hexagonal Hf2TiN (space group P6_3/mmc), (0001) face by the study of adsorption in HSE06+D4 (starting from r2SCAN's structures) => HSE06+D4 adsorption energy of oxygen -4.336 eV